Computed values

With DFT (PBE), we obtain for ordered PbZr$_{0.5}$Ti$_{0.5}$O$_{3}$ [No. 87] a unit cell volume of 268.9 Å³ and a number of atoms in the cell of 20.